DFT results

NiC3P4 (I-42m) was studied in MACE-MPA-0 (machine-learned potential), where its cell volume (Z = 2) equals 181.8 Å³ and its volume per atom equals 11.36 Å³. PbZn4SeTe4 (I4/mmm) was studied in PBEsol, where its conventional cell volume (20 atoms) equals 477.5 Å³. Fe2O3 (ferric oxide) (R-3c) was studied in PET-OMat-S (machine-learned potential), where its unit cell volume (hexagonal axes) equals 318.9 Å³ and its number of atoms in the cell equals 30. BaHCl (barium hydride chloride) (P4/nmm) was studied in PBEsol, where its volume of the conventional unit cell equals 134.1 Å³, its number of formula units Z equals 2 and its volume per atom equals 22.34 Å³. Within r2SCAN, BeH2 (beryllium hydride) (Pnma) is found to have a conventional cell volume (Z = 8) of 232.8 Å³. Within HSE06, Mo3W (Pm-3n) is found to have a conventional cell volume of 126.0 Å³ and a number of atoms in the cell of 8. Within r2SCAN, PbInAsSe (R3m) is found to have a unit cell volume (hexagonal axes) of 404.6 Å³ and a number of formula units Z of 3. TiMnAg6 (P4/mmm) was studied in BEEF-vdW, where its cell volume (Z = 1) equals 147.3 Å³. In4Se5S (C2/m) was studied in r2SCAN+rVV10, where its cell volume equals 502.4 Å³, its number of formula units Z equals 2 and its volume per atom equals 25.12 Å³. Within r2SCAN, PuAs (plutonium arsenide) (Pm-3m) is found to have a unit cell volume of 45.86 Å³ and a number of formula units Z of 1. In5GaP3Sb3 (P3m1) was studied in optPBE-vdW, where its cell volume V (Z = 1) equals 367.6 Å³ and its volume per atom equals 30.64 Å³. LiCoC2O6 (R-3) was studied in PET-OMat-S (machine-learned potential), where its unit cell volume (hexagonal axes) equals 265.7 Å³ and its number of formula units Z equals 3. Within r2SCAN+U+rVV10, Cu2SiF8 (C2/m) is found to have a unit cell volume (Z = 2) of 253.7 Å³ and a volume per atom of 11.53 Å³. Bi2Hg3OF10 (P1) was studied in r2SCAN+rVV10, where its conventional cell volume equals 225.8 Å³, its number of formula units Z equals 1 and its volume per atom equals 14.11 Å³. Within r2SCAN, Ni3SSe2 (Cmcm) is found to have a conventional cell volume (24 atoms) of 406.9 Å³ and a volume per atom of 16.95 Å³. Within r2SCAN+rVV10, Y3SbSe2 (Immm) is found to have a cell volume of 307.4 Å³ and a number of atoms in the cell of 12. Al2TeSe (P3m1) was studied in r2SCAN+D3(BJ), where its unit cell volume equals 447.1 Å³, its number of formula units Z equals 4 and its volume per atom equals 27.94 Å³. Within PBEsol, anti-rutile dititanium nitride is found to have a volume of the conventional unit cell (Z = 2) of 72.26 Å³ and a volume per atom of 12.04 Å³. Zn2ZrTiO6 (R3) was studied in PBEsol, where its volume of the conventional unit cell (hexagonal axes) equals 338.9 Å³, its number of formula units Z equals 3 and its volume per atom equals 11.30 Å³. Within r2SCAN, Li2ZnO2 (P4_2/nmc) is found to have a conventional cell volume (10 atoms) of 95.80 Å³ and a volume per atom of 9.580 Å³. NdBi2O4I (P4/mmm) was studied in r2SCAN, where its unit cell volume (8 atoms) equals 154.2 Å³. anti-ThCr2Si2-type Gd2BiO2 was studied in CHGNet 0.3.0 (machine-learned potential), where its unit cell volume (10 atoms) equals 208.5 Å³. Within GFN1-xTB (tight binding), Si5C (Cm) is found to have a volume of the unit cell (12 atoms) of 219.6 Å³. Within PBEsol, anatase titanium dioxide is found to have a cell volume of 135.7 Å³ and a number of atoms in the cell of 12. Within r2SCAN+D3(BJ), GeC (germanium carbide) (P6_3/mmc) is found to have a cell volume (4 atoms) of 71.19 Å³. Within r2SCAN+U, Co2As2O5 (P-1) is found to have a cell volume V of 484.9 Å³, a number of formula units Z of 4 and a volume per atom of 13.47 Å³. Cd3GeN (Pm-3m) was studied in LDA, where its unit cell volume (Z = 1) equals 88.80 Å³. Within PBEsol, Ti2Rh4NiPd (Cmmm) is found to have a unit-cell volume (Z = 2) of 215.2 Å³. CaLuGaO4 (Pnma) was studied in HSE06, where its unit cell volume (28 atoms) equals 383.6 Å³. In4AsSb3 (Pc) was studied in PBEsol, where its unit cell volume equals 527.7 Å³, its number of formula units Z equals 2 and its volume per atom equals 32.98 Å³. Within r2SCAN, alpha-tantalum hemicarbide (P-3m1) is found to have a volume of the unit cell of 41.40 Å³, a number of formula units Z of 1 and a volume per atom of 13.80 Å³. Within r2SCAN, BaPdSi2Ge (Fmm2) is found to have a volume of the conventional unit cell of 413.5 Å³, a number of formula units Z of 4 and a volume per atom of 20.67 Å³.